chalcopyrite CdSiAs2 (I-42d) | DFT-PBEsol | conventional cell volume 380.2 Å³ | number of formula units Z 4
cubic K2WCl6 (Fm-3m) | DFT-PBE | cell volume V 997.0 Å³ | number of atoms in the cell 36
tetragonal Sc2Cu2In (P4/mbm) | DFT (r2SCAN) | cell volume 179.6 Å³ | number of atoms in the cell 10
triclinic Sr4ZrN4 (P-1) | DFT (r2SCAN) | volume of the conventional unit cell 355.5 Å³ | number of formula units Z 2
rhombohedral PtZnO2 (R-3m) | MACE-MPA-0 (machine-learned potential) | unit cell volume (hexagonal axes, 12 atoms) 142.6 Å³ | volume per atom 11.88 Å³
rhombohedral SrGe2As2 (R-3m) | r2SCAN+rVV10 | cell volume (hexagonal axes) 355.1 Å³ | number of formula units Z 3
monoclinic SnSbTe3 (P21/m) | DFT (r2SCAN) | volume of the conventional unit cell (10 atoms) 335.6 Å³
rhombohedral K3As7 (R3m) | DFT-PBE | unit cell volume (hexagonal axes) 1079 Å³ | number of formula units Z 3
WMo5Al2 (P-4m2) | DFT (r2SCAN) | volume of the conventional unit cell 121.3 Å³ | number of formula units Z 1 | volume per atom 15.16 Å³
tetragonal La2GaInO6 (P4/mmm) | DFT (LDA) | cell volume V 125.0 Å³ | number of formula units Z 1
Mg3P2 (Pn-3m) | SevenNet-0 (machine-learned potential) | volume of the unit cell (Z = 2) 221.4 Å³ | volume per atom 22.14 Å³
cubic Al3GaAs4 (Pm-3m) | PET-OMAD-S (machine-learned potential) | unit cell volume 145.4 Å³ | number of atoms in the cell 8